CoFeZr2Sb2 (space group No. 115)
functional: r2SCAN meta-GGA
unit-cell volume (Z = 1): 114.5 Å³